r2SCAN+rVV10 predicts that triclinic C10H10N6 (space group P-1, no. 2) has an elastic modulus c11 of 24.9 GPa, an elastic modulus c12 of 9.7 GPa, an elastic modulus c13 of 5.7 GPa, an elastic modulus c22 of 13.7 GPa, an elastic modulus c23 of 11.1 GPa and an elastic modulus c33 of 21.2 GPa. DFT (LDA) gives rhombohedral ScAgSeTe (space group R-3m, no. 166) a computed smallest valence-to-conduction band gap at the same k-point of 1.102 eV. RPA predicts that rock-salt NiO (DFT+U geometry obtained with the r2SCAN functional) has a bulk elastic modulus of 216 GPa. Experimentally, it has a bulk modulus of 199 GPa (bunsenite, 298 K, isothermal). r2SCAN+rVV10 gives orthorhombic Rb3In2Sb3 (space group Cmcm, no. 63) a V/N of 37 Å³ per atom. r2SCAN+rVV10 predicts that CdTlSb (space group Pnma) has a main component V_zz of the EFG tensor at Cd of 3.70 ×10²¹ V/m², an EFG asymmetry (Cd) of 0.47, a main component V_zz of the EFG tensor at Tl of 3.99 ×10²¹ V/m² and an EFG asymmetry (Tl) of 0.76. DFT (r2SCAN) predicts that monoclinic HfTiPd2Sn2 (space group Pm, no. 6) has an elastic modulus c11 of 216 GPa, an elastic modulus c12 of 79.2 GPa, an elastic modulus c13 of 102 GPa, an elastic modulus c22 of 217 GPa, an elastic modulus c23 of 102 GPa and an elastic modulus c33 of 194 GPa. DFT (r2SCAN) predicts that LaCu11Al (space group C2/m) has a bulk resistivity times mean free path along the axis where the product is largest of 20.6 ×10⁻¹⁶ Ω m². r2SCAN+rVV10 gives the 119Sn Mössbauer spectrum of MgSn3Se4 (space group R-3m) a ⟨δ⟩ relative to CaSnO3 or SnO2 of 3.80 mm/s. r2SCAN + SOC gives hole transport in orthorhombic Li4TiO4 (space group Cmcm, no. 63) a (S²σ/τ)_max at T = 300 K of 26 ×10¹⁰ W/(m K² s), a (S²σ/τ)_max at T = 600 K of 36 ×10¹⁰ W/(m K² s) and a (S²σ/τ)_max at T = 900 K of 37 ×10¹⁰ W/(m K² s). r2SCAN+U gives fresnoite-type Ba2VSi2O8 a G of 44.2 GPa, a Young modulus of 114 GPa, a Poisson's ratio σ of 0.29, a calculated density of 4.47 g/cc, a bulk modulus of 83.1 GPa and a universal anisotropy of 0.81. r2SCAN+rVV10 gives monoclinic C3HAg2N3O3 (space group C2/c, no. 15) a shortest N–H bond length of 1.03 Å, a shortest C–O bond length of 1.25 Å, a shortest C–N bond length of 1.35 Å, a shortest Ag–N bond length of 2.09 Å and a shortest Ag–O bond length of 2.21 Å. DFT (r2SCAN) gives tetragonal Co4Al (space group I4/m, no. 87) a main component V_zz of the EFG tensor at Co of 1.74 ×10²¹ V/m², an EFG asymmetry (Co) of 0.95, an absolute value of the nuclear quadrupole coupling constant of cobalt of 17.6 MHz, a highest pure quadrupole resonance frequency of cobalt of 3.41 MHz and a main component V_zz of the EFG tensor at Al of -0.02 ×10²¹ V/m².